{"formula": "Ag6SeSF2", "sg": "P1", "case": "holes", "xc": "HSE06+SOC", "highest power factor normalised by the relaxation time at 300 K [×10¹⁰ W/(m K² s)]": 11, "highest power factor normalised by the relaxation time at 600 K [×10¹⁰ W/(m K² s)]": 22, "highest power factor normalised by the relaxation time at 900 K [×10¹⁰ W/(m K² s)]": 30}
{"formula": "rock-salt potassium fluoride", "case": "mobile holes (h⁺)", "xc": "HSE06+SOC", "remark": "The holes are so heavy that they may hop rather than move in bands, which the calculation assumes", "highest power factor normalised by the relaxation time at 300 K [×10¹⁰ W/(m K² s)]": 42, "highest power factor normalised by the relaxation time at 600 K [×10¹⁰ W/(m K² s)]": 53, "highest power factor normalised by the relaxation time at 900 K [×10¹⁰ W/(m K² s)]": 50}
{"formula": "Li2SnS3", "sg": "No. 15", "case": "conduction electrons", "xc": "HSE06+SOC", "highest power factor normalised by the relaxation time at 300 K [×10¹⁰ W/(m K² s)]": 9.1, "highest power factor normalised by the relaxation time at 600 K [×10¹⁰ W/(m K² s)]": 19, "highest power factor normalised by the relaxation time at 900 K [×10¹⁰ W/(m K² s)]": 26}
{"formula": "tungsten monohydride", "sg": "No. 194", "case": "mobile holes (h⁺)", "xc": "r2SCAN+SOC", "remark": "The undoped crystal's own electrons and holes change the coefficient by 10 μV/K or more up to 10²¹ per cm³ at 300 K, up to 10²¹ at 600 K and up to 10²¹ at 900 K, and the second set's often at heavier doping and lower temperature too. Those values hang on the overlap, and on giving electrons and holes the same relaxation time. r2SCAN can close a real gap", "highest power factor normalised by the relaxation time at 300 K [×10¹⁰ W/(m K² s)]": 0.41, "highest power factor normalised by the relaxation time at 600 K [×10¹⁰ W/(m K² s)]": 0.77, "highest power factor normalised by the relaxation time at 900 K [×10¹⁰ W/(m K² s)]": 1.1}
{"formula": "Hg3SeS2", "sg": "No. 36", "case": "conduction electrons", "xc": "HSE06+SOC", "highest power factor normalised by the relaxation time at 300 K [×10¹⁰ W/(m K² s)]": 0.64, "highest power factor normalised by the relaxation time at 600 K [×10¹⁰ W/(m K² s)]": 1.9, "highest power factor normalised by the relaxation time at 900 K [×10¹⁰ W/(m K² s)]": 3.8}
{"formula": "SrGa2SiO6", "sg": "No. 15", "case": "mobile holes (h⁺)", "xc": "r2SCAN+SOC", "highest power factor normalised by the relaxation time at 300 K [×10¹⁰ W/(m K² s)]": 6.2, "highest power factor normalised by the relaxation time at 600 K [×10¹⁰ W/(m K² s)]": 11, "highest power factor normalised by the relaxation time at 900 K [×10¹⁰ W/(m K² s)]": 12}
{"formula": "Cs2Hg3S4", "sg": "Ibam", "case": "holes", "xc": "HSE06+SOC", "remark": "The holes are so heavy that they may hop rather than move in bands, which the calculation assumes", "highest power factor normalised by the relaxation time at 600 K [×10¹⁰ W/(m K² s)]": 16, "highest power factor normalised by the relaxation time at 900 K [×10¹⁰ W/(m K² s)]": 20}
{"formula": "K2B2S7", "sg": "No. 15", "case": "mobile holes (h⁺)", "xc": "HSE06+SOC", "highest power factor normalised by the relaxation time at 300 K [×10¹⁰ W/(m K² s)]": 5.2, "highest power factor normalised by the relaxation time at 600 K [×10¹⁰ W/(m K² s)]": 8.2, "highest power factor normalised by the relaxation time at 900 K [×10¹⁰ W/(m K² s)]": 9.4}
{"formula": "alpha-titanium nitride iodide", "case": "mobile holes (h⁺)", "xc": "HSE06+SOC", "maximum PF/τ at 300 K with a Seebeck coefficient of at least 100 μV/K in magnitude [×10¹⁰ W/(m K² s)]": 3.6, "maximum PF/τ at 600 K with a Seebeck coefficient of at least 100 μV/K in magnitude [×10¹⁰ W/(m K² s)]": 45}
{"formula": "Nb3Ru5B2", "sg": "P4/mbm", "case": "electrons", "xc": "r2SCAN+SOC", "remark": "The undoped crystal's own electrons and holes change the coefficient by 10 μV/K or more up to 10²¹ per cm³ at 300 K, up to 10²¹ at 600 K and up to 10²¹ at 900 K, and the second set's often at heavier doping and lower temperature too. Those values, of which some even have their sign reversed, hang on the overlap, and on giving electrons and holes the same relaxation time. r2SCAN can close a real gap", "highest power factor normalised by the relaxation time at 900 K [×10¹⁰ W/(m K² s)]": 0.0050}
{"formula": "silver indium sulfide", "sg": "No. 33", "case": "mobile holes (h⁺)", "xc": "HSE06+SOC", "maximum PF/τ at 300 K with a Seebeck coefficient of at least 100 μV/K in magnitude [×10¹⁰ W/(m K² s)]": 11}
{"formula": "Cd2OSe", "sg": "No. 122", "case": "conduction electrons", "xc": "r2SCAN+SOC", "remark": "The undoped crystal's own electrons and holes change the coefficient by 10 μV/K or more up to 10¹⁸ per cm³ at 600 K and up to 10¹⁹ at 900 K, and the second set's often at heavier doping and lower temperature too. Those values hang on the gap, and on giving electrons and holes the same relaxation time. r2SCAN usually makes a gap too narrow. HSE06 gives these bands a gap of 0.81 eV", "maximum PF/τ at 900 K with a Seebeck coefficient of at least 100 μV/K in magnitude [×10¹⁰ W/(m K² s)]": 5.1}
{"formula": "SrCuSb", "sg": "No. 194", "case": "mobile holes (h⁺)", "xc": "HSE06+SOC", "maximum PF/τ at 300 K with a Seebeck coefficient of at least 100 μV/K in magnitude [×10¹⁰ W/(m K² s)]": 1.9, "maximum PF/τ at 600 K with a Seebeck coefficient of at least 100 μV/K in magnitude [×10¹⁰ W/(m K² s)]": 5.1, "maximum PF/τ at 900 K with a Seebeck coefficient of at least 100 μV/K in magnitude [×10¹⁰ W/(m K² s)]": 15}
{"formula": "Sr(OH)Cl", "sg": "P63mc", "case": "electrons", "xc": "HSE06+SOC", "highest power factor normalised by the relaxation time at 300 K [×10¹⁰ W/(m K² s)]": 2.7, "highest power factor normalised by the relaxation time at 600 K [×10¹⁰ W/(m K² s)]": 7.2, "highest power factor normalised by the relaxation time at 900 K [×10¹⁰ W/(m K² s)]": 14}
{"formula": "PbSnTe2", "sg": "No. 160", "case": "mobile holes (h⁺)", "xc": "HSE06+SOC", "maximum PF/τ at 300 K with a Seebeck coefficient of at least 100 μV/K in magnitude [×10¹⁰ W/(m K² s)]": 8.0}
{"formula": "PtSnSe4", "sg": "No. 12", "case": "mobile holes (h⁺)", "xc": "r2SCAN+SOC", "remark": "The undoped crystal's own electrons and holes change the coefficient by 10 μV/K or more up to 10¹⁹ per cm³ at 900 K, and the second set's often at heavier doping and lower temperature too. Those values hang on the gap, and on giving electrons and holes the same relaxation time. r2SCAN usually makes a gap too narrow. HSE06 gives these bands a gap of 0.99 eV", "maximum PF/τ at 600 K with a Seebeck coefficient of at least 100 μV/K in magnitude [×10¹⁰ W/(m K² s)]": 10}
{"formula": "Sr4Bi6O19", "sg": "I23", "case": "electrons", "xc": "r2SCAN+SOC", "remark": "The undoped crystal's own electrons and holes change the coefficient by 10 μV/K or more up to 10¹⁹ per cm³ at 900 K, and the second set's often at heavier doping and lower temperature too. Those values hang on the gap, and on giving electrons and holes the same relaxation time. r2SCAN usually makes a gap too narrow. HSE06 gives these bands a gap of 1.57 eV", "highest power factor normalised by the relaxation time at 300 K [×10¹⁰ W/(m K² s)]": 2.5, "highest power factor normalised by the relaxation time at 600 K [×10¹⁰ W/(m K² s)]": 6.8, "highest power factor normalised by the relaxation time at 900 K [×10¹⁰ W/(m K² s)]": 12}
{"formula": "Ag2Ga2TeSe3", "sg": "C2", "case": "holes", "xc": "r2SCAN+SOC", "remark": "The undoped crystal's own electrons and holes change the coefficient by 10 μV/K or more up to 10¹⁸ per cm³ at 900 K, and the second set's often at heavier doping and lower temperature too. Those values hang on the gap, and on giving electrons and holes the same relaxation time. r2SCAN usually makes a gap too narrow. HSE06 gives these bands a gap of 1.29 eV", "maximum PF/τ at 300 K with a Seebeck coefficient of at least 100 μV/K in magnitude [×10¹⁰ W/(m K² s)]": 5.9}
{"formula": "tetragonal lithium metaborate", "case": "mobile holes (h⁺)", "xc": "HSE06+SOC", "highest power factor normalised by the relaxation time at 300 K [×10¹⁰ W/(m K² s)]": 24, "highest power factor normalised by the relaxation time at 600 K [×10¹⁰ W/(m K² s)]": 59, "highest power factor normalised by the relaxation time at 900 K [×10¹⁰ W/(m K² s)]": 72}
{"formula": "Ca2LaSbO6", "sg": "No. 14", "case": "conduction electrons", "xc": "HSE06+SOC", "highest power factor normalised by the relaxation time at 300 K [×10¹⁰ W/(m K² s)]": 11, "highest power factor normalised by the relaxation time at 600 K [×10¹⁰ W/(m K² s)]": 33, "highest power factor normalised by the relaxation time at 900 K [×10¹⁰ W/(m K² s)]": 53}
{"formula": "CsTh2(PO4)3", "sg": "C2/c", "case": "electrons", "xc": "r2SCAN+SOC", "remark": "The electrons are so heavy that they may hop rather than move in bands, which the calculation assumes", "highest power factor normalised by the relaxation time at 300 K [×10¹⁰ W/(m K² s)]": 1.6, "highest power factor normalised by the relaxation time at 600 K [×10¹⁰ W/(m K² s)]": 1.4, "highest power factor normalised by the relaxation time at 900 K [×10¹⁰ W/(m K² s)]": 1.3}
{"formula": "NdZnAsO", "sg": "No. 129", "case": "mobile holes (h⁺)", "xc": "r2SCAN+SOC", "remark": "The undoped crystal's own electrons and holes change the coefficient by 10 μV/K or more up to 10¹⁸ per cm³ at 900 K, and the second set's often at heavier doping and lower temperature too. Those values hang on the gap, and on giving electrons and holes the same relaxation time. r2SCAN usually makes a gap too narrow. In the DFT code and without spin-orbit coupling, HSE06 gives these bands a gap of 1.61 eV", "maximum PF/τ at 300 K with a Seebeck coefficient of at least 100 μV/K in magnitude [×10¹⁰ W/(m K² s)]": 12}
{"formula": "Ag2ZnSiS4", "sg": "Pc", "case": "holes", "xc": "r2SCAN+SOC", "maximum PF/τ at 300 K with a Seebeck coefficient of at least 100 μV/K in magnitude [×10¹⁰ W/(m K² s)]": 8.7}
{"formula": "AgZnGaS3", "sg": "No. 8", "case": "conduction electrons", "xc": "HSE06+SOC", "highest power factor normalised by the relaxation time at 300 K [×10¹⁰ W/(m K² s)]": 1.8, "highest power factor normalised by the relaxation time at 600 K [×10¹⁰ W/(m K² s)]": 5.0, "highest power factor normalised by the relaxation time at 900 K [×10¹⁰ W/(m K² s)]": 9.0}